GdScS3(100) slab in #62, top layer 2 S, then Gd by DFT-r2SCAN → sphere-integrated magnetisation of the outermost gadolinium atoms 6.95 μB
Pu3Si2 in P21/c, (100) surface, ending in Si over Pu by DFT-r2SCAN → sphere-integrated magnetisation of the outermost plutonium atoms 5.09 μB
ZrFeSi(101) slab in #62, top layer ZrSi, then Zr by DFT-r2SCAN → sphere-integrated magnetisation of the outermost iron atoms 2.54 μB
EuIrAl4Si2 in P4/mmm, (102) surface, ending in Al over Si by DFT-r2SCAN → sphere-integrated magnetisation of the outermost europium atoms 6.77 μB